First-principles data

[HSE06 hybrid DFT] K6Br5Cl [C2/m]: computed VBM–CBM gap = 5.8 eV
[HSE06 hybrid DFT] NdRu2AsP [I4mm]: computed VBM–CBM gap = 0.0 eV
[HSE06 hybrid DFT] C16H12O5S [P-1]: computed VBM–CBM gap = 3.5 eV
[HSE06 hybrid DFT] CaMgTe2 [P4/mmm]: computed VBM–CBM gap = 0.7 eV
[DFT (PBEsol)] MnGaAl3 [Imma]: computed VBM–CBM gap = 0.0 eV
[HSE06 hybrid DFT] Sr6SbAs2P [P21/c]: computed VBM–CBM gap = 1.5 eV
[r2SCAN meta-GGA] CeAu2In [Fm-3m]: computed VBM–CBM gap = 0.0 eV
[LAK] Ta7Mo [R-3m]: computed VBM–CBM gap = 0.0 eV
[HSE06 hybrid DFT] ZrTe4 [P21/m]: computed VBM–CBM gap = 0.7 eV
[PBEsol+DMFT] Ag2RhI6 [R-3]: computed VBM–CBM gap = 0.0 eV
[DFT-LDA] hexagonal Li3Sb [P63/mmc]: computed VBM–CBM gap = 0.3 eV; vs observed: band gap 1.0 eV (α, Na3As type, thermal gap, approximate)
[r2SCAN+rVV10] FrInBr3 [P-3]: computed VBM–CBM gap = 3.0 eV
[r2SCAN meta-GGA] YRh6As4 [P-6m2]: computed VBM–CBM gap = 0.0 eV
[HSE06 hybrid DFT] AgNb(AsO4)2 [P-3m1]: computed VBM–CBM gap = 3.9 eV
[PBEsol+SOC] Fe4Pt4Ni [I4/mmm], (100) slab, 4.0 Å film: computed VBM–CBM gap = 0.0 eV
[r2SCAN meta-GGA] Fe3Co3Ni2 [Fmmm], on the lattice of Fe3Co3Pd2 (remark: doubtful: it relaxed to a cell whose proportions differ from the given one's by over 8%): computed VBM–CBM gap = 0.0 eV
[DFT (PBEsol)] Zn4SSe2Te [P4/mmm]: computed VBM–CBM gap = 0.0 eV
[r2SCAN+D3(BJ)] HfSnTe3S [P-1]: computed VBM–CBM gap = 0.0 eV
[optB86b-vdW] Al2NP [Pmm2]: computed VBM–CBM gap = 0.0 eV
[DFT-LDA] SnPt2Se6 [P-3m1]: computed VBM–CBM gap = 0.0 eV
[HSE06 hybrid DFT] berndtite (SnS2) [P-3m1]: computed VBM–CBM gap = 2.3 eV; vs observed: band gap 2.22 eV (single crystal, n-type, grown by chlorine vapor transport)
[r2SCAN+rVV10] Li3NbTe4 [P-43m]: computed VBM–CBM gap = 1.6 eV
[r2SCAN meta-GGA] LaRh3C [Pm-3m]: computed VBM–CBM gap = 0.0 eV
[r2SCAN+rVV10] V2S [P4/nmm]: computed VBM–CBM gap = 0.0 eV